With r2SCAN with HSE06 band edges, we obtain for Pr on Ca's site in Ca2Al2O5 (Ima2) a number of unpaired electrons outside 4f shells in charge state +1 of 0.00, a number of unpaired electrons outside 4f shells in charge state 0 of 1, a number of unpaired electrons outside 4f shells in charge state -1 of 0.00 and a number of unpaired electrons outside 4f shells in charge state -2 of 1.
With r2SCAN with HSE06 band edges, we obtain for Ho substituting for Ag in Ag₃Cu₃P₂S₈ (P1) (site 1a at 0.48 0.3 0.49) a number of unpaired electrons outside 4f shells in charge state +2 of 0.00, a number of unpaired electrons outside 4f shells in charge state +1 of 1, a number of unpaired electrons outside 4f shells in charge state 0 of 0.00 and a number of unpaired electrons outside 4f shells in charge state -2 of 0.00.
With r2SCAN with HSE06 band edges, we obtain for Sm substituting for La in lanthanum disilicate (P1) (site 1a at 0.06 0.53 0.48) a number of unpaired electrons outside 4f shells in charge state 0 of 0.00 and a number of unpaired electrons outside 4f shells in charge state -1 of 1.
Calculations on Tb on Sr's site in BaSr3F8 (Pm-3m) with r2SCAN with HSE06 band edges (remark: further charges may be stable) yield a number of unpaired electrons outside 4f shells in charge state +1 of 0.00 and a number of unpaired electrons outside 4f shells in charge state 0 of 1.
With r2SCAN+rVV10 with HSE06 band edges, we obtain for Gd on Zn's site in Zn(NH3)CO3 (Pna21) a number of unpaired electrons outside 4f shells in charge state +1 of 0.00, a number of unpaired electrons outside 4f shells in charge state 0 of 1 and a number of unpaired electrons outside 4f shells in charge state -1 of 0.00.
With r2SCAN+rVV10 with HSE06 band edges, we obtain for Pr substituting for Ca in SrCa₂Se₃ (P3̄m1) a number of unpaired electrons outside 4f shells in charge state +1 of 0.00 and a number of unpaired electrons outside 4f shells in charge state 0 of 1.